Simulation summary

Within r2SCAN+rVV10, the 193Ir Mössbauer spectrum of Cs4IrH6 in R-3c is found to have an Ir isomer shift δ (vs. Ir metal) of 0.34 mm/s.